1. FeTaSe3 in P21/m: r2SCAN+rVV10 volume of the unit cell 220.1 Å³, number of atoms in the cell 10
2. Ba2CuO3 in #71: r2SCAN unit cell volume (12 atoms) 204.3 Å³